Calculated properties

r²SCAN predicts that AgScF4 (I4/mcm) has a unit cell volume of 303.8 Å³ and a number of formula units Z of 4. HSE06+D3 gives Dy2Te4SO14 (P-1) a unit cell volume (42 atoms) of 582.1 Å³ and a volume per atom of 13.86 Å³. r²SCAN predicts that LuCoC (P4_2/mmc) has a volume of the conventional unit cell (Z = 2) of 85.50 Å³. HISS predicts that Rb5CuO2Te (P4/mmm) has a cell volume V of 293.1 Å³ and a number of formula units Z of 1. r2SCAN+rVV10 predicts that InAlN2 (P3m1) has a unit cell volume of 51.45 Å³ and a number of formula units Z of 1. GGA-PBEsol predicts that Au6Si2O7 (C2/m) has a conventional cell volume (Z = 6) of 1325 Å³ and a volume per atom of 14.72 Å³. GGA-PBEsol gives YCuBC (P4/nmm) a unit cell volume (Z = 2) of 97.98 Å³ and a volume per atom of 12.25 Å³. r²SCAN predicts that Ir2Pb3 (R-3c) has a cell volume (hexagonal axes, 30 atoms) of 723.0 Å³. PET-OMAD-S (machine-learned potential) predicts that Ca4In4Sb3As (R3m) has a volume of the unit cell (hexagonal axes) of 1061 Å³ and a number of atoms in the cell of 36. r²SCAN predicts that CuPS3 (P42/mnm) has a unit cell volume of 421.5 Å³ and a number of formula units Z of 4. MACE-MPA-0 (machine-learned potential) predicts that InAlSe3 (C2/m) has a unit cell volume of 504.8 Å³ and a number of formula units Z of 4. GGA-PBE predicts that KAgSe (I4/mmm) has a cell volume of 940.1 Å³ and a number of formula units Z of 8. r²SCAN gives HfVInC (P-6m2) a unit cell volume of 124.2 Å³ and a number of atoms in the cell of 8. MACE-MPA-0+D3(BJ) (machine-learned potential) gives Hf3SiO8 (P-43m) a cell volume (Z = 1) of 125.1 Å³. r²SCAN predicts that Ce2RhIr3Si4 (P-4m2) has a unit cell volume of 170.4 Å³ and a number of atoms in the cell of 10. GGA-PBEsol gives BaSrCa2O4 (P4/mmm) a cell volume V of 132.0 Å³ and a number of formula units Z of 1.